According to r²SCAN+rVV10, Sr₂Ho₃Se₆ [C2/m, no. 12] has a density of 6.15 g/cm^3, a decomposition energy (negative if stable) of 18 meV per atom and a N(EF) of 0.25 per eV per atom. At the DFT (r2SCAN) level, YThRu₂ [Amm2, no. 38] shows a density of 10.03 g/cm^3, a decomposition energy (negative if stable) of 147 meV per atom, a crystal binding energy relative to isolated atoms of 5.97 eV per atom and a N(EF) of 1.00 per eV per atom. According to DFT (r2SCAN), zinc-blende ZnPo has a density of 7.20 g/cm^3, a decomposition energy (negative if stable) of -304 meV per atom and a crystal binding energy relative to isolated atoms of 2.14 eV per atom. Experiment gives ZnPo (F-43m) a density of 7.2 g/cm³ (sphalerite). According to DFT (r2SCAN), Y₃Re₅In [P6₃/mmc, no. 194] has a density of 12.58 g/cm^3, a decomposition energy (negative if stable) of 96 meV per atom, a crystal binding energy relative to isolated atoms of 6.03 eV per atom and a N(EF) of 0.60 per eV per atom. According to DFT (r2SCAN), indium orthoniobate [P2₁2₁2, no. 18] has a density of 6.190 g/cm^3, an average distance from each atom to its closest neighbor of 2.002 Å, a lattice constant a of 4.812 Å, a cell parameter along the b axis of 5.168 Å, a unit-cell parameter c of 5.861 Å and a ⟨dNN⟩ (In site, 6-fold coordination) of 2.184 Å. According to DFT (PBEsol), Ti4Ta4SiGe3 [Amm2] has a density of 9.700 g/cm^3, an average distance from each atom to its closest neighbor of 2.608 Å, a lattice constant a of 5.314 Å, a cell parameter along the b axis of 5.314 Å, a unit-cell parameter c of 14.08 Å and a ⟨dNN⟩ (Ti site, 5-fold coordination) of 2.672 Å. According to DFT (r2SCAN), GaCuOS [R-3m] has a density of 5.884 g/cm^3, an average distance from each atom to its closest neighbor of 2.166 Å, a lattice constant a of 3.497 Å, a unit-cell parameter c of 28.98 Å and a ⟨dNN⟩ (Ga site, 4-fold coordination) of 2.059 Å. According to r²SCAN+rVV10, amorphous Hf53Al39Ti8 oxide (remark: a learned potential made the glass) has a density of 7.095 g/cm^3, a Young's modulus of 156.416 GPa, an average cation coordination number of 5.767, an average bond length of 2.004 Å and a ΔEf of -3.498 eV per atom. At the r²SCAN+rVV10 level, glassy La₀.₇₂Al₀.₂₈O₁.₅ (remark: a learned potential made the glass) shows a density of 5.59 g/cm^3. According to DFT (r2SCAN), RuIrZn₆ [Pmm2, no. 25] (remark: elastically unstable) has a density of 10.5 g/cm^3. According to r²SCAN+U, MgFe₂F₆ [Pnnm, no. 58] has a density of 3.69 g/cm^3. According to r²SCAN+rVV10, MoPt₃P₅ [P-3, no. 147] has a density of 9.58 g/cm^3, a decomposition energy (negative if stable) of 296 meV per atom, a crystal binding energy relative to isolated atoms of 5.12 eV per atom and a N(EF) of 0.15 per eV per atom. According to r²SCAN+U, MnV₂O₇ [C2/c, no. 15] has a density of 4.47 g/cm^3 and a decomposition energy (negative if stable) of 87 meV per atom. At the DFT (r2SCAN) level, HfMnGe [Pnma, no. 62] shows a density of 10.27 g/cm^3, a decomposition energy (negative if stable) of 9 meV per atom, a crystal binding energy relative to isolated atoms of 5.11 eV per atom and a N(EF) of 0.26 per eV per atom. At the DFT (r2SCAN) level, ordered Hf₀.₅Zr₁.₅C [R-3m, no. 166] shows a density of 7.72 g/cm^3, a decomposition energy (negative if stable) of 32 meV per atom, a crystal binding energy relative to isolated atoms of 7.16 eV per atom and a N(EF) of 0.53 per eV per atom. At the r²SCAN+rVV10 level, Sc₂SnSe₅ [P-6m2, no. 187] shows a density of 4.97 g/cm^3, a decomposition energy (negative if stable) of 157 meV per atom and a crystal binding energy relative to isolated atoms of 4.42 eV per atom.